First-principles data

rhombohedral MgCdTe<sub>2</sub> (space group #160) was studied in DFT-r2SCAN, where its one-dimensional √⟨u²⟩ for Mg at 0 K equals 6.4 pm, its one-dimensional √⟨u²⟩ for Mg at 300 K equals 14.9 pm, its one-dimensional √⟨u²⟩ for Cd at 0 K equals 4.9 pm, its one-dimensional √⟨u²⟩ for Cd at 300 K equals 16.1 pm, its one-dimensional √⟨u²⟩ for Te at 0 K equals 4.4 pm and its one-dimensional √⟨u²⟩ for Te at 300 K equals 14.0 pm.

orthorhombic HfGeTe<sub>4</sub> (space group #36) was studied in DFT-r2SCAN, where its one-dimensional √⟨u²⟩ for Ge at 0 K equals 4.3 pm, its one-dimensional √⟨u²⟩ for Ge at 300 K equals 10.1 pm, its one-dimensional √⟨u²⟩ for Te at 0 K equals 3.9 pm, its one-dimensional √⟨u²⟩ for Te at 300 K equals 10.6 pm, its one-dimensional √⟨u²⟩ for Hf at 0 K equals 3.2 pm and its one-dimensional √⟨u²⟩ for Hf at 300 K equals 9.1 pm.

Within DFT-r2SCAN, monoclinic Cu<sub>2</sub>CdGeSe<sub>3</sub>S (space group #8) is found to have a one-dimensional √⟨u²⟩ for S at 0 K of 5.1 pm, a one-dimensional √⟨u²⟩ for S at 300 K of 10.5 pm, a one-dimensional √⟨u²⟩ for Cu at 0 K of 5.6 pm, a one-dimensional √⟨u²⟩ for Cu at 300 K of 14.2 pm, a one-dimensional √⟨u²⟩ for Ge at 0 K of 4.1 pm and a one-dimensional √⟨u²⟩ for Ge at 300 K of 9.5 pm.

La3Cu3Sb4 (space group I-43d) was studied in DFT-r2SCAN, where its one-dimensional √⟨u²⟩ for Cu at 0 K equals 4.7 pm, its one-dimensional √⟨u²⟩ for Cu at 300 K equals 9.7 pm, its one-dimensional √⟨u²⟩ for Sb at 0 K equals 3.6 pm, its one-dimensional √⟨u²⟩ for Sb at 300 K equals 7.9 pm, its one-dimensional √⟨u²⟩ for La at 0 K equals 3.6 pm and its one-dimensional √⟨u²⟩ for La at 300 K equals 8.4 pm.

Within DFT-r2SCAN, Sr6YAl(BO3)6 (space group R-3) is found to have a one-dimensional √⟨u²⟩ for Sr at 0 K of 4.0 pm, a one-dimensional √⟨u²⟩ for Sr at 300 K of 8.4 pm, a one-dimensional √⟨u²⟩ for Y at 0 K of 3.7 pm and a one-dimensional √⟨u²⟩ for Y at 300 K of 7.4 pm.